With r²SCAN+U, we obtain for FePtInO5 (P1) a largest atomic moment of 3.98 μB, a magnetisation of 0.00 T and a lead of parallel spins over the best other order of -120 meV per magnetic atom.
Calculations on tetragonal Mn7Ir4Pt (#115) with r2SCAN (remark: the magnetic order is undecided) yield a largest atomic moment of 3.82 μB, a magnetisation of 0.00 T, a size of the spin polarisation at Fermi level of 0.00 % and a lead of parallel spins over the best other order of -378 meV per magnetic atom.
With r²SCAN+rVV10, we obtain for tetragonal ordered Cs0.5Rb0.5Cu2F6 (#119) a largest atomic moment of 0.98 μB and a magnetisation of 0.00 T.
With r2SCAN, we obtain for rhombohedral CrSnS2 (#166) a largest atomic moment of 2.66 μB, a magnetisation of 0.00 T, a size of the spin polarisation at Fermi level of 0.00 % and a lead of parallel spins over the best other order of -10 meV per magnetic atom.